First-principles data

Crystal  Space group  Theory  Remark  Result
Bi3InMo2O12  C2/c  DFT (r2SCAN)  -  energy above the ground-state hull 0.0 meV/atom; cohesive energy 4.86 eV/atom; mass per unit volume 7.27 g/cm3; formation energy with SOC -1.738 eV/atom
Sr(OH)I  C2/m, No. 12  DFT (r2SCAN)  -  energy above the ground-state hull 0.0 meV/atom; cohesive energy 4.10 eV/atom; mass per unit volume 4.01 g/cm3; formation energy with SOC -2.033 eV/atom
La$_{2}$HfN$_{2}$Se$_{2}$  I4/mmm, No. 139  DFT (r2SCAN)  -  energy above the ground-state hull 29 meV/atom; cohesive energy 6.21 eV/atom; mass per unit volume 7.57 g/cm3; formation energy with SOC -2.084 eV/atom
V$_{2}$Te$_{3}$  C2/m, No. 12  r2SCAN+rVV10  -  energy above the ground-state hull 145 meV/atom; cohesive energy 3.91 eV/atom; mass per unit volume 6.24 g/cm3; formation energy with SOC -0.429 eV/atom
Ag$_{3}$Sn$_{2}$Ge$_{3}$P$_{6}$  I$\bar{4}$3m, No. 217  DFT (r2SCAN)  -  energy above the ground-state hull 0.0 meV/atom; cohesive energy 3.43 eV/atom; mass per unit volume 5.47 g/cm3; formation energy with SOC -0.069 eV/atom
Ho5Tc2O12  C2/m  DFT (r2SCAN)  4f levels left out  energy above the ground-state hull 0.0 meV/atom; mass per unit volume 8.27 g/cm3; total magnetic moment without the 4f contribution 0.00 μB per formula unit
CrVMoO$_{7}$  P$\bar{1}$, No. 2  r2SCAN+U  -  energy above the ground-state hull 5 meV/atom; mass per unit volume 3.70 g/cm3
Cd$_{4}$PoSe$_{3}$  Pmm2, No. 25  r2SCAN+rVV10  -  energy above the ground-state hull 17 meV/atom; cohesive energy 2.59 eV/atom; mass per unit volume 6.10 g/cm3; formation energy with SOC -0.578 eV/atom
RbIn$_{3}$S$_{5}$  P2/m, No. 10  r2SCAN+rVV10  -  energy above the ground-state hull 0.0 meV/atom; cohesive energy 3.66 eV/atom; mass per unit volume 4.44 g/cm3
RbIn$_{2}$NpBr$_{6}$  R3, No. 146  r2SCAN+rVV10  -  energy above the ground-state hull 80 meV/atom; cohesive energy 3.41 eV/atom; mass per unit volume 4.54 g/cm3; formation energy with SOC -1.389 eV/atom
K$_{3}$CdF$_{7}$  Cm, No. 8  DFT (r2SCAN)  -  energy above the ground-state hull 68 meV/atom; cohesive energy 3.17 eV/atom; mass per unit volume 2.98 g/cm3
RbTl(SeH)$_{2}$  I4/m, No. 87  r2SCAN+rVV10  -  energy above the ground-state hull 10 meV/atom; cohesive energy 2.75 eV/atom; mass per unit volume 5.36 g/cm3; formation energy with SOC -0.512 eV/atom